Simulation summary

formula; symmetry; theory; result
triclinic As2OSeS; P1; HSE06+D3(BJ); "unit cell volume 202.6 Å³; number of atoms in the cell 10"
MgZrSb; P4/nmm; r²SCAN; "volume of the unit cell (Z = 2) 139.7 Å³; volume per atom 23.29 Å³"
rhombohedral Fe2AlVO6; R3; HSE; volume of the unit cell (hexagonal axes, 30 atoms) 290.7 Å³
tetragonal Rb2TiCl4Br2; I4/mmm; HSE; "cell volume 558.4 Å³; number of formula units Z 2; volume per atom 31.02 Å³"
monoclinic Ra5CrN5; C2/m; r2SCAN+rVV10; unit cell volume (44 atoms) 1154 Å³
rhombohedral LiMg2Mn3O8; R3m; SevenNet-0 (machine-learned potential); "volume of the unit cell (hexagonal axes, Z = 3) 448.1 Å³; volume per atom 10.67 Å³"
orthorhombic YScMg14; Amm2; r²SCAN; "volume of the conventional unit cell 745.0 Å³; number of formula units Z 2"
SrTaTe3; P63/mmc; PET-OMat-S (machine-learned potential); "unit-cell volume 320.2 Å³; number of formula units Z 2"
tetragonal Sc4Ni3Zn; P4/mmm; r²SCAN; "unit cell volume 130.2 Å³; number of formula units Z 1"
tetragonal Ti2MnIn; P4/mmm; r²SCAN; "conventional cell volume 67.24 Å³; number of formula units Z 1; volume per atom 16.81 Å³"
tetragonal AuInSn; I4mm; GGA-PBE; "cell volume 142.8 Å³; number of atoms in the cell 6; volume per atom 23.80 Å³"
monoclinic Sc4YAlN6; C2; GGA-PBE; "cell volume V 279.0 Å³; number of formula units Z 2"
Cd3PbTe4; Pm-3m; HSE; "cell volume V 236.8 Å³; number of atoms in the cell 8"
tetragonal NaZnP; P4/nmm; r2SCAN+rVV10; volume of the unit cell (Z = 2) 110.0 Å³
monoclinic Ga2Al2SiO8; C2/m; GGA-PBEsol; "unit cell volume 258.4 Å³; number of formula units Z 2; volume per atom 9.939 Å³"
orthorhombic Fe2GaN3; Imm2; GGA-PBEsol; unit cell volume (Z = 2) 120.3 Å³
CsCl-type MgY; -; r²SCAN; conventional cell volume (2 atoms) 55.59 Å³
CaMg2Te3; Cmcm; GGA-PBEsol; unit cell volume (24 atoms) 806.3 Å³
monoclinic KYGeS4; P2_1; HSEsol; "unit cell volume 348.6 Å³; number of formula units Z 2"
rhombohedral CdZnAsBr; R3m; MACE-MPA-0 (machine-learned potential); "unit-cell volume (hexagonal axes) 369.7 Å³; number of atoms in the cell 12; volume per atom 30.81 Å³"
rhombohedral Sn5Ge2Si3; R3m; HSE; unit cell volume (hexagonal axes, 30 atoms) 835.6 Å³
orthorhombic Ta3CuPd; Fmm2; r²SCAN; "unit cell volume 323.2 Å³; number of formula units Z 4"
rhombohedral Mn6SbO12; R-3; r²SCAN; "unit cell volume (hexagonal axes, Z = 6) 1188 Å³; volume per atom 10.42 Å³"
orthorhombic TiSn2O6; Cmm2; HSE; "unit-cell volume 414.7 Å³; number of atoms in the cell 36"